With r²SCAN+rVV10, we obtain for Ba6AgSe2I3 (C2/m, #12) an average Bader volume of Ag of 51.5 Å³, an average Bader volume of Ba of 31.0 Å³, an average Bader volume of Se of 43.2 Å³ and an average Bader volume of I of 53.1 Å³.

With r2SCAN meta-GGA, we obtain for Sr3CaAg2 (C2/m, #12) an average Bader volume of Sr of 36.2 Å³, an average Bader volume of Ca of 30.1 Å³ and an average Bader volume of Ag of 47.1 Å³.

With r2SCAN meta-GGA, we obtain for Zr2Ni9Ga (P4/mmm, #123) an average Bader volume of Zr of 11.9 Å³, an average Bader volume of Ni of 12.4 Å³ and an average Bader volume of Ga of 11.2 Å³.

With r2SCAN meta-GGA, we obtain for Cu3GeSe2S2 (Fmm2, #42) an average Bader volume of Cu of 13.9 Å³, an average Bader volume of Ge of 14.9 Å³, an average Bader volume of Se of 26.3 Å³ and an average Bader volume of S of 23.2 Å³.

Calculations on Cs2GeSe2S (C2/m, #12) with r²SCAN+rVV10 yield an average Bader volume of Cs of 39.7 Å³, an average Bader volume of Ge of 14.9 Å³, an average Bader volume of Se of 43.5 Å³ and an average Bader volume of S of 34.0 Å³.

Calculations on C9H14O4S (P-1, #2) with r²SCAN+rVV10 yield an average Bader volume of C of 8.8 Å³, an average Bader volume of H of 6.2 Å³, an average Bader volume of O of 16.5 Å³ and an average Bader volume of S of 5.3 Å³.

With r2SCAN meta-GGA, we obtain for Yb2AlSi2 (P4/mbm, #127) an average Bader volume of Yb of 16.1 Å³, an average Bader volume of Al of 16.6 Å³ and an average Bader volume of Si of 25.4 Å³.

Calculations on Pd5Cu2Ag5 (C2/m) with r2SCAN meta-GGA yield an average Bader volume of Pd of 16.3 Å³, an average Bader volume of Cu of 12.1 Å³ and an average Bader volume of Ag of 15.6 Å³.

With r2SCAN meta-GGA, we obtain for Ba5In5O12 (P-1, #2) an average Bader volume of Ba of 23.9 Å³, an average Bader volume of In of 15.0 Å³ and an average Bader volume of O of 14.9 Å³.

Calculations on CaMn2(P2O7)2 (P1, #1) with r²SCAN+U yield an average Bader volume of Ca of 13.3 Å³, an average Bader volume of Mn of 9.4 Å³, an average Bader volume of P of 2.9 Å³ and an average Bader volume of O of 16.6 Å³.

With r2SCAN meta-GGA, we obtain for La2PtO4 (Cmce) an average Bader volume of La of 18.0 Å³, an average Bader volume of Pt of 20.3 Å³ and an average Bader volume of O of 12.6 Å³.

With r2SCAN meta-GGA, we obtain for FeCo10B3 (Fm-3m, #225) an average Bader volume of Fe of 10.7 Å³, an average Bader volume of Co of 10.5 Å³ and an average Bader volume of B of 7.5 Å³.

With r2SCAN meta-GGA, we obtain for RbHB2P2O9 (P21/c, #14) an average Bader volume of Rb of 27.5 Å³, an average Bader volume of H of 1.1 Å³, an average Bader volume of B of 1.1 Å³, an average Bader volume of P of 2.7 Å³ and an average Bader volume of O of 15.6 Å³.

With r2SCAN meta-GGA, we obtain for Zr4GaAlC2 (P-6m2, #187) an average Bader volume of Zr of 14.3 Å³, an average Bader volume of Ga of 25.3 Å³, an average Bader volume of Al of 26.1 Å³ and an average Bader volume of C of 14.6 Å³.

With r2SCAN meta-GGA, we obtain for ScPtBi (F-43m) an average Bader volume of Sc of 11.8 Å³, an average Bader volume of Pt of 27.8 Å³ and an average Bader volume of Bi of 28.6 Å³.

Calculations on V4Ru5Zn (P4/mmm, #123) with r2SCAN meta-GGA yield an average Bader volume of V of 9.1 Å³, an average Bader volume of Ru of 17.2 Å³ and an average Bader volume of Zn of 11.3 Å³.

With r2SCAN meta-GGA, we obtain for MoCrNiRu (Pmmm, #47) an average Bader volume of Mo of 13.7 Å³, an average Bader volume of Cr of 10.1 Å³, an average Bader volume of Ni of 12.0 Å³ and an average Bader volume of Ru of 15.8 Å³.

Calculations on PbFe3O(PO4)3 (P21/m) with r²SCAN+U yield an average Bader volume of Pb of 20.9 Å³, an average Bader volume of Fe of 8.2 Å³, an average Bader volume of P of 2.8 Å³ and an average Bader volume of O of 15.0 Å³.

With r²SCAN+rVV10, we obtain for BaCuP (Cmcm, #63) an average Bader volume of Ba of 29.3 Å³, an average Bader volume of Cu of 18.1 Å³ and an average Bader volume of P of 35.0 Å³.

With r2SCAN meta-GGA, we obtain for Sc6MnIr5 (Cmmm, #65) an average Bader volume of Sc of 9.8 Å³, an average Bader volume of Mn of 17.1 Å³ and an average Bader volume of Ir of 25.5 Å³.

With r2SCAN meta-GGA, we obtain for Y2IrPdC (P4/mmm, #123) an average Bader volume of Y of 15.0 Å³, an average Bader volume of Ir of 24.5 Å³, an average Bader volume of Pd of 28.4 Å³ and an average Bader volume of C of 11.6 Å³.

Calculations on Ca2Au4Al3Sn (P-4m2, #115) with r2SCAN meta-GGA yield an average Bader volume of Ca of 14.5 Å³, an average Bader volume of Au of 31.9 Å³, an average Bader volume of Al of 9.9 Å³ and an average Bader volume of Sn of 23.3 Å³.

Calculations on NaCuMnSe2S (Cmcm, #63) with r2SCAN meta-GGA yield an average Bader volume of Na of 9.7 Å³, an average Bader volume of Cu of 12.7 Å³, an average Bader volume of Mn of 10.7 Å³, an average Bader volume of Se of 29.5 Å³ and an average Bader volume of S of 24.1 Å³.

With r2SCAN meta-GGA, we obtain for ScTi4S8 (R-3m, #166) an average Bader volume of Sc of 10.1 Å³, an average Bader volume of Ti of 9.1 Å³ and an average Bader volume of S of 25.0 Å³.

Calculations on Ta11Al4 (P2/m, #10) with r2SCAN meta-GGA yield an average Bader volume of Ta of 18.4 Å³ and an average Bader volume of Al of 14.3 Å³.

With r2SCAN meta-GGA, we obtain for RhAuZn4 (Immm, #71) an average Bader volume of Rh of 17.5 Å³, an average Bader volume of Au of 19.4 Å³ and an average Bader volume of Zn of 12.0 Å³.

Calculations on CaMn6As4 (P-6m2, #187) with r2SCAN meta-GGA yield an average Bader volume of Ca of 13.3 Å³, an average Bader volume of Mn of 13.3 Å³ and an average Bader volume of As of 24.3 Å³.

Calculations on NaSc3Cl8 (R-3m, #166) with r²SCAN+rVV10 yield an average Bader volume of Na of 8.1 Å³, an average Bader volume of Sc of 10.9 Å³ and an average Bader volume of Cl of 30.1 Å³.

With r2SCAN meta-GGA, we obtain for InSn5 (Cmmm, #65) an average Bader volume of In of 25.2 Å³ and an average Bader volume of Sn of 27.5 Å³.

Calculations on C6H16Cl2N12O (Cmc21, #36) with r²SCAN+rVV10 yield an average Bader volume of C of 4.3 Å³, an average Bader volume of H of 2.7 Å³, an average Bader volume of O of 20.5 Å³, an average Bader volume of N of 15.3 Å³ and an average Bader volume of Cl of 33.5 Å³.

Calculations on MgRuGe (P4/nmm, #129) with r2SCAN meta-GGA yield an average Bader volume of Mg of 6.6 Å³, an average Bader volume of Ru of 20.1 Å³ and an average Bader volume of Ge of 25.0 Å³.

Calculations on Co2NiZnN (P4/mmm, #123) with r2SCAN meta-GGA yield an average Bader volume of Co of 10.6 Å³, an average Bader volume of Ni of 10.8 Å³, an average Bader volume of Zn of 12.2 Å³ and an average Bader volume of N of 7.8 Å³.